DFT results

compound & space group & method & elastic stiffness constant C11 [GPa] & elastic stiffness constant C12 [GPa] & elastic stiffness constant C13 [GPa] & elastic stiffness constant C22 [GPa] & elastic stiffness constant C23 [GPa] & elastic stiffness constant C33 [GPa] \\
\hline
orthorhombic Co3Ir3Ti2 & Pmmm & DFT (r2SCAN) & 356 & 144 & 176 & 307 & 170 & 327 \\